PET-OMat-S (machine-learned potential) gives Ti<sub>3</sub>Bi<sub>2</sub> (R-3m) a volume of the conventional unit cell (hexagonal axes, 30 atoms) of 652.7 Å³.